DFT results

[r2SCAN+U] monoclinic V3TiO8 (space group Cc): elastic constant C46 = 4.6 GPa
[r²SCAN] trigonal CaPtF6 (calcium hexafluoroplatinate) (space group P-31c): ε∞ = 2.42, phonon contribution to the static permittivity = 2.28, index of refraction = 1.56, birefringence Δn = 0.029, reflectance in the transparent region below the gap = 0.047, electronic polarizability = 8.89 Å³ per formula unit
[r²SCAN] tetragonal CdCuAgSiTe4 (space group I-4), (110) plane strained biaxially by -1%: lowest optical-branch frequency at the BZ center (negative for an imaginary mode) = 32.79 cm^-1
[PET-OMAD-S (machine-learned potential)] orthorhombic ordered Zr0.5Ti0.5C (space group Pmmn) (remark: without LO-TO splitting): highest-frequency Γ mode without LO–TO splitting = 680 cm^-1
[r²SCAN] orthorhombic Ga2In3Sr (space group Immm): In 5s electron count per atom (filled states) = 1.2, indium 5s band centre (filled states only, Fermi level at zero) = -5.18 eV, In 5p electron count per atom (filled states) = 1.9, indium 5p band centre (filled states only, Fermi level at zero) = -3.26 eV, Ga 4s electron count per atom (filled states) = 1.2, gallium 4s band centre (filled states only, Fermi level at zero) = -6.26 eV
[r²SCAN] monoclinic SnGaMg4 (space group C2/m): NN Mg–Mg separation = 3.02 Å, shortest Mg–Ga bond length = 3.03 Å, shortest Mg–Sn bond length = 3.10 Å
[AM05] monoclinic MoCrLa2O8 (space group C2), uniaxial strain ∥ [001]: +1%: highest spin magnetic moment among all atomic sites = 1.623 μ_B
[r²SCAN] Ti3NbV8 (space group R3m): mean Bader atomic volume of titanium = 12.0 Å³, mean Bader atomic volume of niobium = 18.4 Å³, mean Bader atomic volume of vanadium = 15.6 Å³
[r2SCAN+rVV10] NaLiCu2I4 (space group I-42m): me* in the ab plane = 0.26 m_0, c-axis electron effective mass = 0.29 m_0
[G0W0+BSE] monoclinic ordered Al0.5Ga0.5NbO4 (space group Cm), uniaxial strain ∥ [001]: +0.5%: EB of the lowest-lying direct exciton = 1.058 eV, first bright exciton energy EX = 4.980 eV, BSE refractive index at 589 nm = 2.069
[r²SCAN] Co21Ga1.5Ti0.5B6 (space group Fm-3m), random solid solution: average Co–Ga bond length = 2.37 Å, average Co–Ti bond length = 2.38 Å
[r2SCAN+D3(BJ)] triclinic Sr2B2S5 (space group P1), Sb_S (site 5 of 5), 1 out of 20: total magnetic moment per cell = 1 μ_B, highest spin magnetic moment among all atomic sites = 0.194 μ_B